First-principles data

| Crystal | Space group | System | Theory | Deepest defect level measured from the nearest band edge [eV] | Acceptor charge transition level referenced to the VBM [eV] |
|---|---|---|---|---|---|
| Br2FY | P63/mmc, #194 | Se atom occupying a Br lattice site | r2SCAN+rVV10, against HSE06's band edges | 1.97 | 1.97 |